Q: What does r²SCAN give for CrFeAl12 (space group Amm2)?
A: The convex hull distance ΔE_hull is 33 meV/atom, the cohesive energy E_c is 3.75 eV per atom, the DOS at the Fermi level is 0.27 per eV per atom, the γ_band is 9.0 mJ/(mol K²) and the density ρ is 3.39 g/cm3.

Task: estimate the r2SCAN+U result for rhombohedral Cl12 Ge1 Pu7 (space group No. 148).
Answer: convex hull distance ΔE_hull 0.0 meV/atom, DOS at the Fermi level 0.61 per eV per atom, γ_band 28.8 mJ/(mol K²), density ρ 5.52 g/cm3 and DOS at E_F with SOC 0.64 per eV per atom